DFT results

When intermetallic CaPt2Be2 (space group I4/mmm) is calculated with DFT-r2SCAN, the volume is 16 Å³/atom.